Calculations on triclinic La3Y3TaNbO14 (No. 1) (-0.8% isotropic strain within the (001) plane) with PBEsol yield a hole mass (harmonic mean over directions) of 1.830 m_e, an energy relative to the unstrained cell of 1.610 meV/atom and a mean in-plane stress, positive in tension of -2.101 GPa. With HSE06, we obtain for tetragonal strontium lanthanum tantalum nitride SrLa2Ta2N6 (No. 139) a calculated least direct gap of 0.87 eV.